Calculated properties

- L12 VPt3: r²SCAN rigidity modulus 116 GPa, E 302 GPa
- MnCuZn4 in P4/mmm, tetragonal: r²SCAN magnitude of e²qQ/h at the Cu site 8.81 MHz, highest NQR transition frequency for Cu 4.41 MHz
- NiIr2Zn in Cm, monoclinic: r²SCAN Ni 3d electron count per atom (filled states) 8.9, occupied Ni 3d band centre relative to EF -1.77 eV, Ir 5d electron count per atom (filled states) 8.1, occupied Ir 5d band centre relative to EF -3.55 eV, Zn 3d electron count per atom (filled states) 10, occupied Zn 3d band centre relative to EF -7.40 eV
- tetragonal PtS (101) covered by cubic Mo3Ga (100): r²SCAN+rVV10 (remark: this method failed a lab check: work of separation) work of separation W_sep 2.79 J/m^2
- Ca3AuIn2 in P4/mmm, tetragonal: r²SCAN calculated Eg (with SOC) 0.00 eV
- La2Cu3Ga4Ge in P-4m2, tetragonal: r²SCAN density ρ 7.29 g/cm^3
- KNa4CuO2Se in P4/mmm, tetragonal: r²SCAN electric field gradient Vzz at O 3.69 ×10²¹ V/m², η of the EFG at O 0.00, magnitude of e²qQ/h at the O site 2.28 MHz, highest NQR transition frequency for O 0.685 MHz, electric field gradient Vzz at Se 9.86 ×10²¹ V/m², η of the EFG at Se 0.00
- ZnCr2O4 in Fd-3m: r²SCAN+U electron effective mass 1.20 m₀
- In2GeSe4 in C2/m, monoclinic, platinum dopant on a germanium site (PtGe): the study of a defect in HSE06 (in r²SCAN+rVV10's lattice) HSE06 donor charge transition level below the conduction band minimum 0.41 eV, deepest defect level from the nearest band edge (HSE06) 0.20 eV
- HfAuIn in F-43m: MS0 harmonic average of the effective mass of holes over crystal directions 0.517 m₀
- CaMgPd5P2 in P4/mmm, tetragonal: r²SCAN imaginary dielectric function ε2 (interband only) at 3 eV 8.5, imaginary dielectric function ε2 (interband only) at 5 eV 4.4
- Zn3GaRhO6 in R3m, rhombohedral: r²SCAN Zn c-axis RMS displacement at 298 K 0.078 Å, u_rms of Zn perpendicular to c at 298 K 0.083 Å, Ga c-axis RMS displacement at 298 K 0.076 Å, u_rms of Ga perpendicular to c at 298 K 0.064 Å, Rh c-axis RMS displacement at 298 K 0.060 Å, u_rms of Rh perpendicular to c at 298 K 0.053 Å